DFT results

r2SCAN meta-GGA gives TaIr (space group P2$_{1}$/m) a ρλ figure of merit along the worst transport axis of 18.0 ×10⁻¹⁶ Ω m².
r2SCAN meta-GGA gives Sc$_{2}$Rh$_{3}$Sn (space group P$\bar{3}$m1) a ρλ figure of merit along the worst transport axis of 18.4 ×10⁻¹⁶ Ω m² and a transport spin polarisation of 26 %.
r2SCAN meta-GGA gives YHfZn$_{4}$ (space group Pmmm) a ρλ figure of merit along the worst transport axis of 16.7 ×10⁻¹⁶ Ω m².
r2SCAN meta-GGA gives Pd$_{5}$HgP (space group P4/mmm) a ρλ figure of merit along the worst transport axis of 14.8 ×10⁻¹⁶ Ω m².